Calculated properties

## Cs2SrSiO4 (space group P2_1/m)
PBEsol results
net moment: 0.00 μB/formula unit

## Cr2AsPS8 (space group Cm)
r2SCAN+rVV10 results
remark: another spin order may be lower
net moment: 6.0 μB/formula unit

## Ba3IrO6 (space group C2/m)
PBEsol results
remark: other calculations of this phase find no net moment
net moment: 2.96 μB/formula unit

## Mn3FeAl6 (space group Amm2)
r2SCAN results
remark: doubtful: it relaxed to a cell whose proportions differ from the given one's by over 8%; another spin order may be lower
net moment: 10.56 μB/formula unit

## barringerite (Fe2P)
r2SCAN results
net moment: 3.14 μB/formula unit

## HfNbFe3Ru (space group R3m)
PBEsol results
net moment: 0.00 μB/formula unit

## Pd7Ni5 (space group C2/m)
r2SCAN results
net moment: 6.81 μB/formula unit

## Nb18P3O50 (space group P1)
r2SCAN results
net moment: 0.97 μB/formula unit

## CsMn3O6 (space group Cm)
r2SCAN results
net moment: 0.00 μB/formula unit

## CuAlSi2P4 (space group Pc)
r2SCAN results
net moment: 0.00 μB/formula unit

## CeRh2As2 (space group P4/nmm)
r2SCAN results
net moment: 0.37 μB/formula unit

## Na3TaS4 (space group P-42_1c)
PBE results
net moment: 0.00 μB/formula unit

## Li2AgF6 (space group P2_1/c)
r2SCAN results
remark: the magnetic order is undecided
net moment: 1.00 μB/formula unit

## TlGe3SbTe5 (space group R3m)
HSEsol results
net moment: 0.00 μB/formula unit

## La3SnC (space group Pm-3m)
r2SCAN+rVV10 results
net moment: 0.00 μB/formula unit

## Li2Cu3Al (space group P63/mmc)
r2SCAN results
net moment: 0.00 μB/formula unit

## NaPbFeO4 (space group Pmc2_1)
r2SCAN+U results
net moment: 0.00 μB/formula unit

## Am4AsP3 (space group Pm-3m)
HSE12s results
remark: another spin order may be lower
net moment: 24.04 μB/formula unit

## FeTiAs (space group P-62m)
rSCAN results
remark: doubtful: it relaxed to a cell whose proportions differ from the given one's by over 8%; other calculations of this phase find no net moment
net moment: 2.13 μB/formula unit

## Ta4PtZn2 (space group I4/mmm)
r2SCAN results
net moment: 0.00 μB/formula unit

## FeRh2In (space group P4/mmm)
PBEsol+SOC results
remark: other calculations of this phase find no net moment
net moment: 4.19 μB/formula unit

## Ca2MnI6 (space group P-31m)
r2SCAN+rVV10 results
remark: another spin order may be lower
net moment: 5.00 μB/formula unit

## Sn4Sb2Te (space group R-3m)
r2SCAN results
net moment: 0.00 μB/formula unit

## ZrCoPt2 (space group I4/mmm)
r2SCAN results
net moment: 1.74 μB/formula unit

## Sr3Zn6Ga2Ge4 (space group I4/mmm)
r2SCAN results
net moment: 0.00 μB/formula unit

## MnCoZrSi2 (space group I-4m2)
optB86b-vdW+SOC results
net moment: 1.57 μB/formula unit

## TcAg8Ge7Si8P24 (space group Cm)
r2SCAN results
net moment: 0.00 μB/formula unit

## CoNi3S4 (space group P-43m)
optB88-vdW results
net moment: 1.46 μB/formula unit

## Cs2IrBr4Cl2 (space group I4/mmm)
r2SCAN+rVV10 results
net moment: 1.00 μB/formula unit

## Cs3Sr2Ta3O10 (space group I4/mmm)
r2SCAN+rVV10 results
net moment: 0.00 μB/formula unit

## Er2TeS (space group R3m)
r2SCAN+rVV10 results
remark: 4f moments left out
net moment: 0.00 μB/formula unit

## BaTa10W12As4 (space group P4/mmm)
r2SCAN+rVV10 results
net moment: 0.00 μB/formula unit